[r2SCAN] FeRh5Ir2 [I4/mmm]: electronic density of states at the Fermi level N(EF) = 0.91 per eV per atom